DFT results

r2SCAN+rVV10 predicts that C12H20N6O8S2Zn (#12) has an effective mass of electrons of 4.60 m₀.

r2SCAN gives Ru2GaAl (#123) a resistivity–mean free path product along the worst axis of 6.08 ×10⁻¹⁶ Ω m².

r2SCAN + SOC predicts that holes in BaYAgSe3 (#63) has a maximum PF/τ at 300 K with a Seebeck coefficient of at least 100 μV/K in magnitude of 4.3 ×10¹⁰ W/(m K² s).

r2SCAN predicts that Hf6PtAl2 (#189) has a bulk modulus K of 130 GPa.

revPBE+D3 gives scheelite-type CaMoO4 (remark: the highest polar mode's) a transverse optical phonon frequency at the Γ point of 781 cm-1.

r2SCAN + SOC predicts that holes in Ba3ZnTa2O9 (#164) has a maximum PF/τ at 300 K of 55 ×10¹⁰ W/(m K² s), a maximum PF/τ at 600 K of 79 ×10¹⁰ W/(m K² s) and a maximum PF/τ at 900 K of 81 ×10¹⁰ W/(m K² s).

r2SCAN+U gives BaCoO2Br (Cmcm) a D_calc of 4.64 g/cm³.

r2SCAN predicts that In3P2As (#44) has a lowest Γ-point phonon frequency excluding acoustic modes (imaginary reported as negative) of 60.40 cm-1, a directionally averaged lattice thermal conductivity κL at 300 K of 41.38 W/(m K) and an average κL at 300 K (isotopically pure) of 41.53 W/(m K).

LDA predicts that an In-for-Au substitution in Mg3Au (#185) (1/6 substitution) (remark: doubtful: it includes the strain energy of another functional's geometry) has a ΔE_sub of 1.39 eV.

DD-RSH-CAM gives an As-for-Zn substitution in ZnO an E(+3/+1) - E_VBM of 3.11 eV and an E_CBM - E(+3/+1) of 0.81 eV.

HSE06 gives interstitial H in monoclinic Y2O3 (C2/m) an E(+1/-1) - E_VBM of 3.53 eV and an E_CBM - E(+1/-1) of 2.08 eV.

r2SCAN gives Ge2SeS (Pmc21) a Fröhlich coupling constant αh of 0.82 and an electron polaron coupling constant α of 0.48.

r2SCAN gives Fe3CoAlSi3(11-20) surface (#146) a surface energy of 2.23 J/m².

r2SCAN gives RhTeS2 (#166) a volume-normalised absorption cross-section of a small spherical particle in water over 400–700 nm of 16 μm²/μm³ and a volume-normalised absorption cross-section of a small spherical particle in water over 700–1350 nm of 6.4 μm²/μm³.

r2SCAN+rVV10 shifted to the HSE06 gap predicts that Ba2MnP2 (#72) has a computed offset of the absorption onset above the band gap of 0.20 eV, an absorption threshold for vertical transitions at α = 10 μm⁻¹ of 1.87 eV, a direct optical absorption coefficient α at λ = 589 nm of 20 per μm and an ideal solar cell efficiency for a 0.5 μm thick absorber with direct absorption only of 28.7 %.

r2SCAN+U+rVV10 predicts that CsTi2Cl7 (#13) has a cV(298 K) of 0.485 kJ/(kg K).

r2SCAN predicts that MnNi12Si3 (#123) has a formation energy per atom of -0.36 eV/atom.

HSE06 + SOC predicts that Ta4Ir5Sb5 (#82) has a Seebeck coefficient α at 900 K without doping of -310 uV/K.

r2SCAN predicts that CaCuAs (P63/mmc) has an electric field gradient Vzz at Ca of -0.33 ×10²¹ V/m², an EFG asymmetry (Ca) of 0.00, a magnitude of the Ca quadrupole coupling constant of 0.325 MHz, a highest zero-field quadrupole resonance frequency of the Ca nuclei of 0.070 MHz, an electric field gradient Vzz at Cu of 9.84 ×10²¹ V/m² and an EFG asymmetry (Cu) of 0.00.

GW (G0W0 from r2SCAN) gives MnRh2O4 (Fd-3m) a computed energy band gap of 2.24 eV.

SevenNet-l3i5 (machine-learned potential) gives NbSnAs (#129) a formation energy per atom of -0.21 eV/atom.

r2SCAN gives Y2ScMgN (P4/mmm) a magnitude of the N quadrupole coupling constant of 0.737 MHz and a highest zero-field quadrupole resonance frequency of the N nuclei of 0.553 MHz.

PBEsol predicts that LaYSiSe (#160) (at the lattice parameters of LaYGeSe) has a resistivity–mean free path product in the basal plane of 44.13 10⁻¹⁶ Ω m² and a bulk resistivity × MFP, c direction of 85.38 10⁻¹⁶ Ω m².

r2SCAN+rVV10 gives Nb5Te4(110) deposited on InS(010) a minimum atom–atom distance between film and substrate of 2.52 Å and an interfacial dipole shift of -1.73 eV.